First-principles data

[self-consistent phonons (a learned potential corrected by r2SCAN+U, on DFT's structure as the potential relaxed it when warm)] WSi2O6 (space group C2/c, monoclinic): degree of anharmonicity σ at 600 K excluding zero-point motion (SCPH, potential corrected to r2SCAN+U) = 0.28, static frequency ω of the lowest-lying zone-boundary phonon that doubles the unit cell, calculated by SCPH at 600 K with a potential corrected to the r2SCAN+U level = 48 1/cm, lowest zone-center optical mode's static frequency at 600 K from SCPH with an MLIP corrected to r2SCAN+U = 108 1/cm, static phonon frequency ω of the lowest-lying q = 0 optical mode, if polar, calculated by SCPH at 600 K with a potential corrected to the r2SCAN+U level = 108 1/cm, minimum static SCPH frequency in the superlattice at 600 K with an r2SCAN+U-corrected potential = 48 1/cm, S_vib at 600 K (SCPH, r2SCAN+U-corrected MLIP) = 259.2 J/(mol K)